Crystal	Method	Remark	Vibrational entropy at 300 K [k_B per atom]	Zero-point energy [meV/atom]
Si0.7P0.3O2.15 glass	r²SCAN+rVV10	a learned potential made the glass	1.72	106
Zr0.36Al0.26Nb0.23Y0.15O1.91 glass	r²SCAN+rVV10	a learned potential made the glass	2.14	73.5
glassy Co0.49Fe0.23Ta0.15Nb0.13	DFT (r2SCAN)	a learned potential made the glass; some cells are partly ordered	3.90	33.0
Te0.47S0.33P0.15Ge0.05 glass	r²SCAN+rVV10	a learned potential made the glass; the alloy has partly unmixed	4.79	32.2